Simulation summary

* rhombohedral barium titanate in R3m, rhombohedral, biaxially strained by +2.4% in the (0001) plane, cell otherwise fixed: PET-OMAD-S (machine-learned potential) E_strain 13.38 meV/atom, average in-plane stress (σxx + σyy)/2 (tensile > 0) 6.553 GPa
* RbMgTlF4 in I4mm, tetragonal, (001) in-plane biaxial strain of +1.2%: r2SCAN+D4 E_strain 1.495 meV/atom, average in-plane stress (σxx + σyy)/2 (tensile > 0) 1.204 GPa